First-principles data

## sodium mercury plutonium sulfide (Na₄HgPu₃S₈) (R3̄m)
r²SCAN results
convex hull distance ΔE_hull: 29 meV atom⁻¹
atomization energy per atom: 3.99 eV per atom
electronic density of states at the Fermi level N(E_F): 0.53 per eV per atom
unenhanced Sommerfeld coefficient γ: 19.8 mJ/(mol K²)
mass density: 5.74 g/cc
formation enthalpy with spin-orbit coupling: -1.601 eV per atom

## nickel iron telluride (Ni₃FeTe₄) (P4̄3m)
r²SCAN results
convex hull distance ΔE_hull: 66 meV atom⁻¹
atomization energy per atom: 3.59 eV per atom
electronic density of states at the Fermi level N(E_F): 0.63 per eV per atom
unenhanced Sommerfeld coefficient γ: 11.84 mJ/(mol K²)
mass density: 6.79 g/cc
formation enthalpy with spin-orbit coupling: -0.123 eV per atom

## Zr2MnFe (P4/mmm)
r²SCAN results
convex hull distance ΔE_hull: 114 meV atom⁻¹
atomization energy per atom: 4.84 eV per atom
electronic density of states at the Fermi level N(E_F): 0.95 per eV per atom
unenhanced Sommerfeld coefficient γ: 8.96 mJ/(mol K²)
mass density: 6.86 g/cc

## Cr2NiIr (Pmm2)
r²SCAN results
convex hull distance ΔE_hull: 39 meV atom⁻¹
atomization energy per atom: 4.77 eV per atom
electronic density of states at the Fermi level N(E_F): 0.96 per eV per atom
unenhanced Sommerfeld coefficient γ: 9.08 mJ/(mol K²)
mass density: 11.47 g/cc
formation enthalpy with spin-orbit coupling: -0.087 eV per atom

## Y3Mg3Pd2Cu (P-62m)
r²SCAN results
convex hull distance ΔE_hull: 0.0 meV atom⁻¹
atomization energy per atom: 3.82 eV per atom
electronic density of states at the Fermi level N(E_F): 0.77 per eV per atom
unenhanced Sommerfeld coefficient γ: 16.20 mJ/(mol K²)
mass density: 5.29 g/cc

## Gd-Ti-Ir compound GdTi₂Ir₂ (I4/mmm)
PBEsol+DMFT results
linear specific heat coefficient γ: 12.645 mJ/(mol K²)

## Y-Ni-Au compound Y₃NiAu (C2/m)
r²SCAN results
convex hull distance ΔE_hull: 114 meV atom⁻¹
atomization energy per atom: 4.55 eV per atom
electronic density of states at the Fermi level N(E_F): 0.95 per eV per atom
unenhanced Sommerfeld coefficient γ: 11.20 mJ/(mol K²)
mass density: 7.14 g/cc
formation enthalpy with spin-orbit coupling: -0.475 eV per atom

## Mg-Hf-Zr compound MgHfZr (I4mm)
a learned potential, harmonic, at constant volume, without any electrons' part, on a structure that the potential relaxed and DFT didn't results
lattice specific heat C_v at 298 K (harmonic phonons, ML potential): 71.4 J/(mol K)

## Lu₂O₂(O₂) (C2/m)
first-order quasi-harmonic phonons in HSE06 (with r²SCAN's k-mesh correction) results
α_L (directional avg., 300 K, HSE06): 7.5 ppm/°C
mean linear thermal expansion coefficient from 300 to 1000 K calculated with HSE06: 8.7 ppm/°C
thermodynamic Grüneisen parameter at room temperature calculated with the HSE06 hybrid functional: 1.38
HSE06-calculated thermal pressure slope α_V·K_T at room temperature: 3.67 MPa/K
Reuss bound on the bulk modulus at room temperature calculated with the HSE06 hybrid functional: 161.4 GPa
heat capacity at constant pressure at 300 K by HSE06: 118.8 J/(mol K)

## V3FeCo4 (I4/mmm), at 7.5 GPa
PBEsol+DMFT results
linear specific heat coefficient γ: 28.568 mJ/(mol K²)

## a-Se₉₁In₉
r²SCAN+rVV10 results
remark: a learned potential made the glass
vibrational entropy at 300 K: 5.35 k_B per atom
zero-point vibrational energy (ZPVE): 23.7 meV atom⁻¹

## amorphous Al92Zr8 oxide
r²SCAN+rVV10 results
remark: a learned potential made the glass
vibrational entropy at 300 K: 1.61 k_B per atom
zero-point vibrational energy (ZPVE): 89.3 meV atom⁻¹